Computed values

## Ag3RhF6 (space group P21/c)
r²SCAN results
elastic constant (C46): -3.8 GPa

## Rb4PbO4 (space group P-1)
r²SCAN results
elastic constant (C24): 2.5 GPa
elastic constant (C25): 4.6 GPa
elastic constant (C26): 0.8 GPa
elastic constant (C34): -3.6 GPa
elastic constant (C35): 1.3 GPa
elastic constant (C36): 1.1 GPa

## Y2RuIr (space group P4/mmm)
r²SCAN results
elastic constant (C11): 203 GPa
elastic constant (C12): 97.7 GPa
elastic constant (C13): 91.5 GPa
elastic constant (C33): 208 GPa
elastic constant (C44): 53.7 GPa
elastic constant (C66): 68.4 GPa

## RuRhAl2 (space group Fm-3m)
r²SCAN results
elastic constant (C11): 403 GPa
elastic constant (C12): 129 GPa
elastic constant (C44): 130 GPa

## Y2FeCoSi2 (space group P-4m2)
r²SCAN results
elastic constant (C11): 195 GPa
elastic constant (C12): 27.1 GPa
elastic constant (C13): 62.0 GPa
elastic constant (C33): 133 GPa
elastic constant (C44): 61.2 GPa
elastic constant (C66): 103 GPa

## NiSb2O4 (space group P42/mbc)
r2SCAN+U results
elastic constant (C11): 75.1 GPa
elastic constant (C12): 64.7 GPa
elastic constant (C13): 43.3 GPa
elastic constant (C33): 136 GPa
elastic constant (C44): 25.0 GPa
elastic constant (C66): 46.6 GPa

## orthorhombic URe2
r²SCAN results
elastic constant (C44): 9.7 GPa
elastic constant (C55): 31.0 GPa
elastic constant (C66): 46.0 GPa

## ZnTe (space group P63mc)
r2SCAN+rVV10 and r2SCAN results
elastic constant (C11): 88.4 GPa
elastic constant (C12): 38.9 GPa
elastic constant (C13): 29.3 GPa
elastic constant (C33): 99.7 GPa
elastic constant (C44): 21.5 GPa

## NaP4N7 (space group C2/c)
r²SCAN results
elastic constant (C46): -11.2 GPa

## Sr3B2S6 (space group C2/c)
r²SCAN results
elastic constant (C46): -3.2 GPa

## TiAsSe4 (space group C2/m)
r2SCAN+rVV10 results
elastic constant (C44): 29.7 GPa
elastic constant (C55): 20.8 GPa
elastic constant (C66): 19.8 GPa
elastic constant (C15): -10.9 GPa
elastic constant (C25): -9.5 GPa
elastic constant (C35): -26.7 GPa